Calculated properties

Hf2ZrGeO8 (#121) by DFT-r2SCAN -> conventional cell volume 261.1 Å³, number of atoms in the cell 24
Xe (#229) by rVV10 -> cell volume V 111.1 Å³, number of atoms in the cell 2, volume per atom 55.54 Å³